At the r²SCAN+rVV10 level, RbBaPS4 (space group Pnma, orthorhombic) shows a rms displacement at 298 K (P, a) of 0.125 Å, a rms displacement at 298 K (P, b) of 0.106 Å, a rms displacement at 298 K (P, c) of 0.112 Å, a rms displacement at 298 K (S, a) of 0.149 Å, a rms displacement at 298 K (S, b) of 0.139 Å and a rms displacement at 298 K (S, c) of 0.134 Å. At the r²SCAN level, Na2GdCl5 (space group Pnma, orthorhombic) shows a rms displacement at 298 K (Na, a) of 0.189 Å, a rms displacement at 298 K (Na, b) of 0.222 Å, a rms displacement at 298 K (Na, c) of 0.230 Å, a rms displacement at 298 K (Gd, a) of 0.119 Å, a rms displacement at 298 K (Gd, b) of 0.101 Å and a rms displacement at 298 K (Gd, c) of 0.115 Å. According to r²SCAN, θ-CuAl2 has a rms displacement at 298 K (Cu, c) of 0.068 Å, a rms displacement at 298 K (Cu, perpendicular to c) of 0.085 Å, a rms displacement at 298 K (Al, c) of 0.092 Å and a rms displacement at 298 K (Al, perpendicular to c) of 0.094 Å. At the r²SCAN level, CaBi2O6 (space group P-31m) shows a rms displacement at 298 K (Ca, c) of 0.083 Å, a rms displacement at 298 K (Ca, perpendicular to c) of 0.091 Å, a rms displacement at 298 K (Bi, c) of 0.089 Å, a rms displacement at 298 K (Bi, perpendicular to c) of 0.066 Å, a rms displacement at 298 K (O, c) of 0.099 Å and a rms displacement at 298 K (O, perpendicular to c) of 0.092 Å. At the r²SCAN+rVV10 level, Ag2MnSnTe4 (space group I-42m, tetragonal) shows a rms displacement at 298 K (Te, c) of 0.137 Å and a rms displacement at 298 K (Te, perpendicular to c) of 0.148 Å. According to r²SCAN, K2Pt(CN)6 (space group P-31m, trigonal) has a rms displacement at 298 K (N, c) of 0.236 Å and a rms displacement at 298 K (N, perpendicular to c) of 0.223 Å. At the r²SCAN+U level, TiGeMoO6 (space group P-31c, trigonal) shows a rms displacement at 298 K (O, c) of 0.070 Å and a rms displacement at 298 K (O, perpendicular to c) of 0.071 Å. At the r²SCAN+rVV10 level, Ba2SnTe3 (space group P-3m1, trigonal) shows a rms displacement at 298 K (Ba, c) of 0.122 Å, a rms displacement at 298 K (Ba, perpendicular to c) of 0.110 Å, a rms displacement at 298 K (Sn, c) of 0.160 Å, a rms displacement at 298 K (Sn, perpendicular to c) of 0.208 Å, a rms displacement at 298 K (Te, c) of 0.112 Å and a rms displacement at 298 K (Te, perpendicular to c) of 0.118 Å.